DFT results

| Formula | Space group | Method | Remark | Result |
|---|---|---|---|---|
| Zr₂Si₃Ge₅ | R3m | PET-MAD-S 1.6 (machine-learned potential) | - | unit cell volume (hexagonal axes) 719.6 Å³; number of formula units Z 3; volume per atom 23.99 Å³ |
| Hg₅SnSe₅Te | Pmm2 | PBEsol+D3 | - | unit cell volume (12 atoms) 373.0 Å³ |
| Ta₂AlC MAX phase | P6₃/mmc | B3LYP | - | unit cell volume (8 atoms) 116.6 Å³; volume per atom 14.58 Å³ |
| Hf₂SnPtSe₈ | P2/m | rVV10 | - | unit cell volume 304.4 Å³; number of formula units Z 1 |
| Nb₂HfCN₂ | I4/mmm | LDA | - | unit cell volume 129.9 Å³; number of formula units Z 2 |
| NaC₃H₁₀P₂O₇N·H₂O | P1̄ | r2SCAN+rVV10 | - | unit cell volume (Z = 2) 473.6 Å³; volume per atom 8.770 Å³ |
| SrAgO₂ | P4/mmm | r2SCAN | - | unit cell volume (4 atoms) 59.22 Å³ |
| BaYVO₄ | Pnma | r2SCAN+U | - | unit cell volume 769.4 Å³; number of formula units Z 8 |
| In₃Ga | Cmmm | r2SCAN | - | unit cell volume 194.6 Å³; number of formula units Z 2; volume per atom 24.33 Å³ |
| anti-Ruddlesden-Popper Ca₄Sb₂O | I4/mmm | PBE | - | unit cell volume 363.5 Å³; number of formula units Z 2 |
| IrNiCu₄ | P4/mmm | PBEsol | - | unit cell volume (6 atoms) 70.31 Å³; volume per atom 11.72 Å³ |
| PtZnIn | F4̄3m | PET-OMAD-S (machine-learned potential) | - | unit cell volume (Z = 4) 233.0 Å³ |
| LaGa6Al | P4/mmm | HSE06 | - | unit cell volume 162.2 Å³; number of atoms in the cell 8; volume per atom 20.28 Å³ |
| Cs₄IrS₄ | C2/m | r2SCAN | not the ground state | unit cell volume (18 atoms) 648.0 Å³ |
| GeTe2 | I-42d | PET-OMAD-S (machine-learned potential) | - | unit cell volume (12 atoms) 368.3 Å³; volume per atom 30.69 Å³ |
| CsAlSeI₂ | Immm | PBE | - | unit cell volume (20 atoms) 933.2 Å³; volume per atom 46.66 Å³ |
| Mn₄FeRu₃Ni₄Sn₄ | P4̄3m | r2SCAN | - | unit cell volume 228.4 Å³; number of formula units Z 1 |
| Ca2RhH4 | I4/mmm | r2SCAN | - | unit cell volume (Z = 2) 182.1 Å³; volume per atom 13.01 Å³ |
| ZrPt3Si | Cmcm | r2SCAN | - | unit cell volume (Z = 4) 318.8 Å³ |
| CdMg3Te4 | Pmm2 | HSE06 | - | unit cell volume 272.7 Å³; number of formula units Z 1; volume per atom 34.09 Å³ |
| SrCoIn₄ | Cmcm | r2SCAN | - | unit cell volume (24 atoms) 576.7 Å³ |
| Hg₂Be₃S₄Se | R3m | PBEsol | - | unit cell volume (hexagonal axes, Z = 3) 558.4 Å³ |
| LaLuO₃ | C2/m | r2SCAN | - | unit cell volume (Z = 4) 294.5 Å³ |
| Ge₂O₃ | R3̄ | LDA | - | unit cell volume (hexagonal axes) 383.3 Å³; number of formula units Z 6 |
| InAl₅GaP₄Sb₃ | Cm | PET-OMat-S+D3(BJ) (machine-learned potential) | - | unit cell volume 678.3 Å³; number of formula units Z 2; volume per atom 24.23 Å³ |
| ZnCu₃ | Fm3̄m | MACE-MPA-0 (machine-learned potential) | - | unit cell volume (16 atoms) 201.1 Å³ |
| H₃OBr | R3m | rVV10 | doubtful: it relaxed to a cell whose proportions differ from the given one's by over 8% | unit cell volume (hexagonal axes, 15 atoms) 192.8 Å³ |
| Sn2STe | P4/mmm | LDA | - | unit cell volume 107.1 Å³; number of atoms in the cell 4 |
| CaMg3Bi3 | R-3 | r2SCAN+rVV10 | - | unit cell volume (hexagonal axes, 42 atoms) 1305 Å³ |
| InAlO₃ | R3̄ | HSE06 | - | unit cell volume (hexagonal axes, Z = 6) 313.5 Å³ |
| Cu₃Al | Pmmn | PBE | - | unit cell volume (Z = 2) 100.3 Å³ |
| CTe₂ | Cmce | rVV10 | - | unit cell volume 394.9 Å³; number of formula units Z 4 |